Computed values

Y2CuInS4 (Cmcm) by r²SCAN + spin-orbit coupling (remark: The undoped crystal's own electrons and holes change the coefficient by 10 μV/K or more up to 10¹⁸ per cm³ at 900 K, and the second set's often at heavier doping and lower temperature too. Those values hang on the gap, and on giving electrons and holes the same relaxation time. r2SCAN usually makes a gap too narrow. HSE06 gives these bands a gap of 1.35 eV) -> 600 K thermoelectric power (TEP) without doping -110 uV/K, 900 K thermoelectric power (TEP) without doping -130 uV/K
Ba8Ag2As (Cm) by r2SCAN meta-GGA -> d ln μ/d ln V of the magnetic moment μ 0.47, incompressibility K 9.5 GPa